Simulation summary

According to GGA-PBEsol, SrCaMgAsBi [Cmc21] (remark: doubtful) has a me* of 0.28 mₑ. According to HSE, orthorhombic chromium vanadate [Imma] has a calculated smallest direct band-gap energy Eg,dir of 2.44 eV. According to r²SCAN, triclinic ordered Ta0.25Nb0.75Mn2 [P1] has an elastic stiffness constant C44 of 93.1 GPa, an elastic stiffness constant C55 of 97.6 GPa, an elastic stiffness constant C66 of 103 GPa, an elastic stiffness constant C14 of -0.5 GPa, an elastic stiffness constant C15 of -0.6 GPa and an elastic stiffness constant C16 of -0.1 GPa. At the HSE level, tetragonal copper(I) fluoride [I41/amd] shows a calculated energy gap of 2.6 eV. At the r²SCAN level, monoclinic AuSnY2 [P21/m] shows an electric field gradient Vzz at Sn of 2.73 ×10²¹ V/m² and a tin electric field gradient (EFG) asymmetry parameter of 0.79. According to r²SCAN, hexagonal MoNZr [P-62m] has a density of 8.56 g cm⁻³, an energy relative to competing phases of 977 meV/atom, a crystal binding energy relative to isolated atoms of 5.70 eV per atom and a total DOS at the Fermi energy of 0.35 per eV per atom. At the evGW0 level, cubic magnesium indium sulfide [Fd-3m] shows a calculated energy gap of 3.2 eV. According to HSE, tetragonal CuLi5O2S [P4/mmm] has a calculated smallest direct band-gap energy Eg,dir of 3.76 eV and a calculated band gap with SOC of 3.66 eV. At the r²SCAN level, monoclinic Ba2H2O3 [C2/m] shows a B0 of 58 GPa. At the GGA-PBEsol level, monoclinic CaMg5Se6 [C2/m] (-1% biaxial strain parallel to (100)) shows a strain energy of 1.693 meV/atom and a direction-averaged in-plane stress σip (positive for tension) of -1.305 GPa. At the AMSET without the carriers' screening of phonons (r2SCAN's bands fitted to HSE06's, with spin-orbit coupling) level, rhombohedral Mg4NaP3 [R-3m] shows a relative contribution of polar optical phonons to electron scattering in the pure crystal at 900 K of 92 %, an AMSET n-type PF_best/PF_worst at 900 K and the optimal doping for the best axis of 53.0, an AMSET power factor at 900 K and optimal electron doping along the most favourable axis of 22.5 μW/(cm K²), a σ (AMSET, ne = 10¹⁹ cm⁻³, T = 900 K) of 17 S/cm and a μn from AMSET at 900 K and 10¹⁹ electrons/cm³ of 10 cm² V⁻¹ s⁻¹. At the WC level, the (10-11) surface of trigonal Cu2Se2Sr [P-3m1] (film thickness 9.5 Å) shows a valence band maximum below the vacuum level of 3.7 eV. According to r²SCAN, BaSiN2 [Cmce] (at 300 K) has a cubic anharmonic force as a percentage of the harmonic force at classical thermal displacements of 13, a percent of heat-carrying phonon scattering due to four-phonon processes of 5 and a 100 × κC/(κP + κC) of 3. At the r²SCAN level, orthorhombic CoTiV [Amm2] shows a shortest Co–Co bond length of 2.33 Å, a minimum vanadium–cobalt bond distance d_min of 2.33 Å, a minimum titanium–cobalt bond distance d_min of 2.72 Å and a shortest Ti–Ti bond length of 2.74 Å. At the r²SCAN level, orthorhombic Ni2Y3Zn9 [Immm] shows an Y 4d contribution to N(EF) in states per eV per Y atom of 1.26, a Ni 3d contribution to N(EF) in states per eV per Ni atom of 0.53 and a Zn 3d contribution to N(EF) in states per eV per Zn atom of 0.013. At the r2SCAN + spin-orbit coupling level, triclinic C16H18OS [P-1] shows a r2SCAN+SOC band gap of 3.95 eV.